formula; symmetry; method; mobility of holes at 600 K by AMSET [cm²/(V s)]; peak power factor with holes at 600 K by AMSET [μW/(cm K²)]; Seebeck coefficient with 10¹⁹ holes per cm³ at 600 K by AMSET [μV/K]; peak figure of merit with holes at 600 K for an assumed lattice; mobility of holes at 600 K by AMSET along the second-best axis [cm²/(V s)]; rate at which polar phonons scatter holes in the pure crystal at 600 K [per ps]
AgCuAl2S4; I-42m, No. 121; AMSET without the carriers' screening of phonons (r2SCAN's bands fitted to HSE06's, with spin-orbit coupling); 7; 9.1; 495; 0.42; 6; 155.7